Computed values

When C₁₂H₁₀ClF₃O₃ (P-1) is calculated with r2SCAN+rVV10 shifted to the HSE06 gap, the direct optical absorption onset E_onset at 1 μm⁻¹ is 3.85 eV, the theoretical onset energy in excess of the band gap E_g is 0.00 eV, the direct optical absorption onset E_onset at 10 μm⁻¹ is 3.97 eV, the absorption coefficient at 589 nm from direct transitions is 0.00 per μm and the theoretical maximum power conversion efficiency of a 0.5 μm thick solar cell from direct absorption is 0.2 %.
When Tl3AgCr4O14 (C2/c) is calculated with r2SCAN shifted to the HSE06 gap, the direct optical absorption onset E_onset at 1 μm⁻¹ is 2.86 eV, the theoretical onset energy in excess of the band gap E_g is 0.01 eV, the direct optical absorption onset E_onset at 10 μm⁻¹ is 2.92 eV, the absorption coefficient at 589 nm from direct transitions is 0.00 per μm and the theoretical maximum power conversion efficiency of a 0.5 μm thick solar cell from direct absorption is 6.2 %.